Formula; Symmetry; Theory; Result
C9H12N4S2; Fdd2; r2SCAN+rVV10; "mean Bader charge (C) 0.46 e; mean Bader charge (H) 0.10 e; mean Bader charge (N) -1.30 e; mean Bader charge (S) -0.07 e"
Na2CeGeSe4; P2/m; r2SCAN+rVV10; "mean Bader charge (Na) 0.85 e; mean Bader charge (Ce) 1.83 e; mean Bader charge (Ge) 0.79 e; mean Bader charge (Se) -1.08 e"
Sr8Co4Fe4O23; Imm2; r2SCAN+U; "mean Bader charge (Sr) 1.63 e; mean Bader charge (Co) 1.66 e; mean Bader charge (Fe) 1.95 e; mean Bader charge (O) -1.19 e"
BaCoIn6 intermetallic; P4/mmm; r²SCAN; "mean Bader charge (Ba) 1.21 e; mean Bader charge (Co) -0.27 e; mean Bader charge (In) -0.16 e"
MgPt5Ag2 intermetallic; I4/mmm; r²SCAN; "mean Bader charge (Mg) 1.66 e; mean Bader charge (Pt) -0.42 e; mean Bader charge (Ag) 0.23 e"
magnesium cobalt antimonide (Mg4Co7Sb6); Im-3m; r²SCAN; "mean Bader charge (Mg) 1.62 e; mean Bader charge (Co) -0.38 e; mean Bader charge (Sb) -0.64 e"
rubidium gold bromide (RbAuBr2); R-3m; r2SCAN+rVV10; "mean Bader charge (Rb) 0.86 e; mean Bader charge (Au) 0.16 e; mean Bader charge (Br) -0.51 e"
Bi3 Br1 Se4; C2/m; r2SCAN+rVV10; "mean Bader charge (Bi) 1.14 e; mean Bader charge (Se) -0.69 e; mean Bader charge (Br) -0.66 e"